Calculated properties

## CuSnBi in F-43m, at 4.5 GPa
r²SCAN results
minimum optical phonon frequency ω_min at the Γ point (imaginary modes negative): 91.08 cm⁻¹

## CsSiH3 in P21/m
LDA results
minimum optical phonon frequency ω_min at the Γ point (imaginary modes negative): 33.18 cm⁻¹

## CaAuAl in P-62m
PBEsol results
minimum optical phonon frequency ω_min at the Γ point (imaginary modes negative): 64.18 cm⁻¹
phonon-limited in-plane resistivity ρab at 300 K: 19.88 uOhm cm
c-axis resistivity due to electron-phonon scattering at 300 K: 19.06 uOhm cm
electron-phonon coupling constant λ: 0.344
electron MFP at 300 K: 8.418 nm

## GeSi3 in P2/m
Tersoff (force field) results
minimum optical phonon frequency ω_min at the Γ point (imaginary modes negative): 133.3 cm⁻¹

## ScHfIrCu in F-43m
HSE06 results
minimum optical phonon frequency ω_min at the Γ point (imaginary modes negative): 85.90 cm⁻¹

## Sr2Sb2O2S3 in C2/m
PBEsol results
minimum optical phonon frequency ω_min at the Γ point (imaginary modes negative): 30.02 cm⁻¹

## hafnium digermanide in P6_222
PBEsol results
minimum optical phonon frequency ω_min at the Γ point (imaginary modes negative): 82.29 cm⁻¹

## AlGaTe3 in Cc, +1% biaxial strain in the (100) plane
HSE12s results
minimum optical phonon frequency ω_min at the Γ point (imaginary modes negative): 37.48 cm⁻¹

## Ta2WAl in Fm-3m
PBEsol results
minimum optical phonon frequency ω_min at the Γ point (imaginary modes negative): 102.5 cm⁻¹

## Ba2AgCu in R3m, -2% biaxial strain in the (11-20) plane
r²SCAN results
minimum optical phonon frequency ω_min at the Γ point (imaginary modes negative): 44.14 cm⁻¹

## Ag3BiSe4 in Pmn2_1
PET-OMat-S (machine-learned potential) results
minimum optical phonon frequency ω_min at the Γ point (imaginary modes negative): 24.31 cm⁻¹

## In5As4Sb in I-4m2
GFN1-xTB (tight binding) results
minimum optical phonon frequency ω_min at the Γ point (imaginary modes negative): -27.43 cm⁻¹

## InGaAs2 in Cm
PBEsol results
minimum optical phonon frequency ω_min at the Γ point (imaginary modes negative): 38.54 cm⁻¹

## Li2Ca2BrCl5 in P1
r²SCAN results
minimum optical phonon frequency ω_min at the Γ point (imaginary modes negative): 59.30 cm⁻¹

## InGaS2 in Pmn2_1, -1.6% [010] uniaxial strain
r²SCAN results
minimum optical phonon frequency ω_min at the Γ point (imaginary modes negative): 50.52 cm⁻¹
Tr(κL)/3 at 300 K: 6.922 W/m·K
average lattice thermal conductivity of the isotopically pure crystal at 300 K: 6.965 W/m·K

## TiW5Si4 in P4/mmm
MACE-MPA-0 (machine-learned potential) results
minimum optical phonon frequency ω_min at the Γ point (imaginary modes negative): 45.49 cm⁻¹

## chromium disilicide in P4/mmm
r²SCAN results
remark: not the ground state
minimum optical phonon frequency ω_min at the Γ point (imaginary modes negative): 211.9 cm⁻¹

## LuAl in Pm-3m, +1.6% [001] uniaxial strain
r²SCAN results
remark: doubtful: the differences between the cells may be largely numerical noise or rounding
minimum optical phonon frequency ω_min at the Γ point (imaginary modes negative): 228.4 cm⁻¹

## Sn3NO4F3 in R3
SevenNet-l3i5 (machine-learned potential) results
minimum optical phonon frequency ω_min at the Γ point (imaginary modes negative): 50.94 cm⁻¹

## Mn3CdN in Pm-3m, on the lattice of Mn3ZnN
r²SCAN results
minimum optical phonon frequency ω_min at the Γ point (imaginary modes negative): 172.0 cm⁻¹

## Ti2VC2Si in P3m1
PBEsol results
minimum optical phonon frequency ω_min at the Γ point (imaginary modes negative): 97.08 cm⁻¹
phonon-limited in-plane resistivity ρab at 300 K: 15.17 uOhm cm
c-axis resistivity due to electron-phonon scattering at 300 K: 34.96 uOhm cm
electron-phonon coupling constant λ: 0.235
electron MFP at 300 K: 10.77 nm

## MgHgSi2Sb4 in I-4
PET-OMAD-S (machine-learned potential) results
minimum optical phonon frequency ω_min at the Γ point (imaginary modes negative): 24.55 cm⁻¹

## Sr4CdHgP2As2 in Pm
MACE-MPA-0 (machine-learned potential) results
minimum optical phonon frequency ω_min at the Γ point (imaginary modes negative): 29.95 cm⁻¹

## NaAgF2 in P2_1/m, +1% [100] uniaxial strain
r2SCAN+D3(BJ) results
minimum optical phonon frequency ω_min at the Γ point (imaginary modes negative): 66.47 cm⁻¹
average ε∞: 2.878
directionally averaged long-wavelength refractive index: 1.696

## Ca2Ni3Sn in R-3m
SevenNet-l3i5 (machine-learned potential) results
minimum optical phonon frequency ω_min at the Γ point (imaginary modes negative): -31.23 cm⁻¹

## Co2NiPd3 in P3m1
MACE-MPA-0 (machine-learned potential) results
minimum optical phonon frequency ω_min at the Γ point (imaginary modes negative): 52.23 cm⁻¹

## MgSe in P42/mnm
PBEsol+D4 results
minimum optical phonon frequency ω_min at the Γ point (imaginary modes negative): 17.78 cm⁻¹
directionally averaged long-wavelength refractive index: 2.135
birefringence (ne − no): -0.004
measured: MgSe (rock salt, Fm-3m): refractive index 2.44 (at 589 nm)

## InAlPAs in P3m1, under +1.5% shear between [1-100] and [0001]
PBEsol results
minimum optical phonon frequency ω_min at the Γ point (imaginary modes negative): 40.63 cm⁻¹

## Ag3Ga in Pm-3m, +1.6% biaxial strain parallel to (111), zero out-of-plane strain
r²SCAN results
minimum optical phonon frequency ω_min at the Γ point (imaginary modes negative): 74.05 cm⁻¹

## AgCo4MnSe8 in F-43m
PET-OMat-S (machine-learned potential) results
minimum optical phonon frequency ω_min at the Γ point (imaginary modes negative): 93.60 cm⁻¹

## Ti5Mg3 in Cmmm
EAM (force field) results
minimum optical phonon frequency ω_min at the Γ point (imaginary modes negative): 108.4 cm⁻¹

## CuGe2As3 in Imm2
PBEsol results
remark: metallic, and in good metals electrons carry most of the heat; the lattice part leaves out scattering by electrons, so may be too high
minimum optical phonon frequency ω_min at the Γ point (imaginary modes negative): 63.42 cm⁻¹
Tr(κL)/3 at 300 K: 16.29 W/m·K
average lattice thermal conductivity of the isotopically pure crystal at 300 K: 16.63 W/m·K